{"compound": "NbNi8", "space_group": "I4/mmm", "method": "r²SCAN", "D_calc [g/cm³]": 9.294, "⟨d_NN⟩ [Å]": 2.466, "unit cell dimension a [Å]": 7.530, "unit-cell parameter c [Å]": 3.545, "average distance from the Nb site to its 12 nearest neighbors [Å]": 2.534}
{"compound": "amorphous calcium-aluminum-gallium (60 at.% Ca, 30 at.% Al and 10 at.% Ga)", "method": "r²SCAN", "remark": "a learned potential made the glass", "material density [g/cm³]": 2.14}